{"compound": "Al6Mn", "space_group": "#63", "method": "MACE-MPA-0 (machine-learned potential)", "volume of the unit cell [Å³]": 419.9, "number of formula units Z": 4}
{"compound": "MnPSe3", "space_group": "#148", "method": "r2SCAN+D3", "remark": "D3 may have made this false", "volume of the unit cell (hexagonal axes, 30 atoms) [Å³]": 697.2}
{"compound": "PdN2O2F4", "space_group": "#64", "method": "r2SCAN", "volume of the unit cell (Z = 4) [Å³]": 536.0, "volume per atom [Å³]": 14.89}
{"compound": "Cd5OS4", "space_group": "I-4m2", "method": "r2SCAN", "volume of the unit cell [Å³]": 463.0, "number of formula units Z": 2}
{"compound": "Mn3MgSeTe3", "space_group": "#5", "method": "PET-OMat-S (machine-learned potential)", "volume of the unit cell [Å³]": 498.2, "number of atoms in the cell": 16}
{"compound": "Pd2LaSbAs", "space_group": "#129", "method": "PET-OMat-S (machine-learned potential)", "volume of the unit cell (Z = 2) [Å³]": 216.4}
{"compound": "MnBiO3", "space_group": "#148", "method": "HSE06", "volume of the unit cell (hexagonal axes) [Å³]": 370.8, "number of atoms in the cell": 30}
{"compound": "LaBa2SbO6", "space_group": "#123", "method": "r2SCAN-L", "volume of the unit cell (Z = 1) [Å³]": 168.6}
{"compound": "B2 YZn", "space_group": "Pm-3m", "method": "PBEsol", "volume of the unit cell [Å³]": 43.67, "number of formula units Z": 1}
{"compound": "NbTaCuNaO6", "space_group": "#146", "method": "r2SCAN+rVV10", "volume of the unit cell (hexagonal axes) [Å³]": 338.3, "number of formula units Z": 3, "volume per atom [Å³]": 11.28}
{"compound": "LuNiSn4", "space_group": "Cmcm", "method": "r2SCAN", "volume of the unit cell (24 atoms) [Å³]": 540.7}
{"compound": "ZnPbTe2", "space_group": "#166", "method": "r2SCAN", "volume of the unit cell (hexagonal axes, 12 atoms) [Å³]": 345.5, "volume per atom [Å³]": 28.79}
{"compound": "PdZnTi4", "space_group": "#65", "method": "PET-OMat-S (machine-learned potential)", "volume of the unit cell (12 atoms) [Å³]": 196.1}
{"compound": "Ge2Ta2O12S", "space_group": "#9", "method": "r2SCAN", "volume of the unit cell (68 atoms) [Å³]": 1056}
{"compound": "ZnMgO2", "space_group": "#15", "method": "rigid-ion Morse (force field)", "volume of the unit cell [Å³]": 297.2, "number of atoms in the cell": 32}
{"compound": "Ni3Cu3Sn2", "space_group": "Pm", "method": "LDA", "volume of the unit cell [Å³]": 100.8, "number of formula units Z": 1}